crystal & symmetry & method & result \\
\hline
HgMoO₄ (mercury(II) molybdate) & #15 & HSE06 & cell volume V (Z = 4) 339.8 Å³ \\
Al₂MnSi & #136 & r²SCAN+rVV10 & cell volume V 240.8 Å³; number of formula units Z 4 \\
La2NiSn6 & Fm-3m & r2SCAN & cell volume V 925.2 Å³; number of atoms in the cell 36 \\
Cd₂STe & #8 & r2SCAN & cell volume V 960.4 Å³; number of formula units Z 8 \\
Al₂B₄N₅P & #146 & LDA & cell volume V (hexagonal axes, Z = 3) 309.6 Å³ \\
dehydroxylated pyrophyllite (Al₂O₁₁Si₄) & #2 & rVV10 & cell volume V (17 atoms) 224.0 Å³ \\
Cl₁₂Cs₃Ge₃Sb & #160 & r²SCAN+rVV10 & cell volume V (hexagonal axes) 1887 Å³; number of formula units Z 3; volume per atom 33.11 Å³ \\
Y2Cu2GeSn & P-6m2 & PBEsol & cell volume V 119.1 Å³; number of formula units Z 1 \\
Ag₂Ga₃LiO₆ & #12 & SevenNet-l3i5 (machine-learned potential) & cell volume V 292.3 Å³; number of formula units Z 2 \\
ilmenite-type sodium manganese trichloride & - & PBEsol & cell volume V (hexagonal axes, 30 atoms) 681.6 Å³; volume per atom 22.72 Å³ \\
ordered RbAlSe₁.₅S₀.₅ & #1 & PBEsol & cell volume V 241.8 Å³; number of atoms in the cell 8; volume per atom 30.22 Å³ \\
FeInO₄ & #109 & r2SCAN & cell volume V (Z = 4) 263.6 Å³ \\
BK₂NaP₂ & #127 & r²SCAN+rVV10 & cell volume V 326.2 Å³; number of atoms in the cell 12; volume per atom 27.18 Å³ \\
NaO (sodium peroxide) & #12 & r2SCAN & cell volume V (8 atoms) 108.1 Å³ \\
tetragonal CaTiO3 & I4/mcm & mBEEF & cell volume V (20 atoms) 226.4 Å³ \\
CuOSSc & #25 & r2SCAN & cell volume V (4 atoms) 59.17 Å³ \\
Hg₄PdZr₃ & #139 & r2SCAN & cell volume V 330.2 Å³; number of formula units Z 2 \\
PbSSeZn & #156 & PBEsol & cell volume V 215.0 Å³; number of atoms in the cell 8; volume per atom 26.87 Å³ \\
CH₆BF₄N₃ & #160 & PET-OMat-S+D3(BJ) (machine-learned potential) & cell volume V (hexagonal axes) 420.2 Å³; number of atoms in the cell 45 \\
Pb₂Se₃TeZn₂ & #5 & r2SCAN & cell volume V 498.6 Å³; number of formula units Z 2 \\
ordered FeGa₁.₅Al₁.₅ & #10 & PET-OMat-S (machine-learned potential) & cell volume V (16 atoms) 254.1 Å³ \\
SrCd6Ag4 & P-6m2 & PBEsol & cell volume V 237.9 Å³; number of atoms in the cell 11; volume per atom 21.63 Å³ \\
AlSi6 & P-3m1 & r2SCAN & cell volume V 283.6 Å³; number of atoms in the cell 14 \\
Au₃C₄Nb₈Sn & #44 & PBEsol & cell volume V 475.1 Å³; number of atoms in the cell 32 \\
zinc blende aluminum phosphide & - & PBE & cell volume V (8 atoms) 167.1 Å³ \\
AlB₃GaN₂P₃ & #8 & PBEsol & cell volume V (20 atoms) 242.0 Å³; volume per atom 12.10 Å³ \\
GaTlF6 & R-3 & PBEsol & cell volume V (hexagonal axes) 327.9 Å³; number of atoms in the cell 24 \\
CuMoO₃ & #15 & r2SCAN & cell volume V (Z = 16) 944.8 Å³ \\
CoGa₄Ir₃ & #229 & r2SCAN & cell volume V 215.7 Å³; number of atoms in the cell 16 \\
In₂Rh₂Sb & #164 & r2SCAN & cell volume V (5 atoms) 96.65 Å³ \\
Cu₂GeSe₃ (copper germanium selenide) & #9 & PBEsol & cell volume V (Z = 4) 510.7 Å³; volume per atom 21.28 Å³ \\
KBiHf2O6 & Amm2 & PBEsol & cell volume V 278.2 Å³; number of atoms in the cell 20 \\